DFT results

At the r²SCAN level, Sr2CaCu3O6 (P4/mmm) shows a magnetic moment of 0.22 μB/formula unit. At the r²SCAN level, VReSi4 (C2/m, No. 12) shows a magnetic moment of 0.00 μB/formula unit.